When Rb3NiO2 [P41212] is calculated with r2SCAN, the Pugh's ductility index (B/G) is 2.06, the vl is 3.12 km/s, the transverse sound velocity is 1.69 km/s, the average sound velocity is 1.89 km/s, the θ_Debye is 195 K and the minimum lattice thermal conductivity is 0.44 W/m·K.
When potassium yttrium tetrafluoride [P3₁, trigonal] is calculated with r2SCAN, the Pugh's ductility index (B/G) is 2.09, the vl is 5.07 km/s, the transverse sound velocity is 2.74 km/s, the average sound velocity is 3.06 km/s, the θ_Debye is 361 K and the minimum lattice thermal conductivity is 0.92 W/m·K.
When Ta₂VFe₃ [R3̄m, rhombohedral] is calculated with r2SCAN (remark: metallic, and in good metals electrons carry most of the heat), the Pugh's ductility index (B/G) is 2.27, the vl is 5.28 km/s, the transverse sound velocity is 2.78 km/s, the average sound velocity is 3.11 km/s, the θ_Debye is 387 K and the minimum lattice thermal conductivity is 1.1 W/m·K.
We ran r2SCAN on silver(I) nitrate [R3m, rhombohedral] and found that its Pugh's ductility index (B/G) is 6.65, its vl is 3.34 km/s, its transverse sound velocity is 1.18 km/s, its average sound velocity is 1.35 km/s, its θ_Debye is 174 K and its minimum lattice thermal conductivity is 0.60 W/m·K.
When Ag3Se2 [P-421m] is calculated with r2SCAN (remark: metallic, and in good metals electrons carry most of the heat), the Pugh's ductility index (B/G) is 5.68, the vl is 3.26 km/s, the transverse sound velocity is 1.23 km/s, the average sound velocity is 1.40 km/s, the θ_Debye is 146 K and the minimum lattice thermal conductivity is 0.39 W/m·K.
We ran r2SCAN on RhZn₂Ge [P6₃/mmc, hexagonal] (remark: metallic, and in good metals electrons carry most of the heat) and found that its Pugh's ductility index (B/G) is 2.53, its vl is 5.01 km/s, its transverse sound velocity is 2.55 km/s, its average sound velocity is 2.86 km/s, its θ_Debye is 344 K and its minimum lattice thermal conductivity is 0.92 W/m·K.
We ran r2SCAN on ScVFe₄ [F4̄3m, cubic] (remark: metallic, and in good metals electrons carry most of the heat) and found that its Pugh's ductility index (B/G) is 1.69, its vl is 5.96 km/s, its transverse sound velocity is 3.43 km/s, its average sound velocity is 3.81 km/s, its θ_Debye is 473 K and its minimum lattice thermal conductivity is 1.2 W/m·K.
When Sc₄GeSe₃ [Cmmm, orthorhombic] is calculated with r2SCAN (remark: metallic, and in good metals electrons carry most of the heat), the Pugh's ductility index (B/G) is 1.53, the vl is 5.64 km/s, the transverse sound velocity is 3.34 km/s, the average sound velocity is 3.70 km/s, the θ_Debye is 401 K and the minimum lattice thermal conductivity is 0.91 W/m·K.